First-principles data

## antifluorite Rb2Se in Fm-3m, +1.2% biaxial strain parallel to (001)
PBEsol results
calculated VBM–CBM gap: 1.77 eV

## TlAgTe in P4/nmm
HSE06 results
calculated VBM–CBM gap: 0.95 eV

## In4AsTe4I in Pmm2
PBE results
calculated VBM–CBM gap: 0.00 eV

## CaMg2Bi2 in P-3m1
GW (G0W0@PBE) results
calculated VBM–CBM gap: 1.11 eV

## MgCd2C3N6 in C2/m, (010) face, film thickness 15.5 Å
LDA results
remark: doubtful: the k-points may have missed a band edge, or a crossing of bands
calculated VBM–CBM gap: 2.24 eV

## alpha-B, P = 7.5 GPa
PBE+D3 results
calculated VBM–CBM gap: 1.26 eV
measured: B (phase not stated) at ambient pressure: band gap 1.6 eV (298 K, indirect)

## HgInGaTe4 in I-4
DD-r2SCANH with spin-orbit coupling results
calculated VBM–CBM gap: 1.24 eV

## BrCl in Aem2
r2SCAN results
calculated VBM–CBM gap: 2.09 eV

## ordered Ga0.5Al0.5N in R-3m
PBE results
calculated VBM–CBM gap: 2.36 eV

## Na2ZnSiO4 in Pc
HSE06 results
calculated VBM–CBM gap: 5.16 eV

## In2GaP3 in I-4m2, fixed In2AlP3 cell
PBE0@PBE results
calculated VBM–CBM gap: 2.27 eV

## Nb in Im-3m, P = 8 GPa
r2SCAN results
calculated VBM–CBM gap: 0.00 eV
measured: Nb (Im-3m) at ambient pressure: band gap 0 eV (a metal, no gap)

## TlBiO2 in Pmm2
HSE06 results
calculated VBM–CBM gap: 1.74 eV

## Mn2CrNbO6 in R3
r2SCAN+U results
calculated VBM–CBM gap: 2.52 eV

## LaRuSn in C2/m
r2SCAN results
calculated VBM–CBM gap: 0.00 eV

## Ta4FeSi in P4/mcc
r2SCAN results
calculated VBM–CBM gap: 0.00 eV